Task: estimate the DFT-HSE06 result for tetragonal F₄PbSn.
Answer: magnetic moment 0.00 μB per formula unit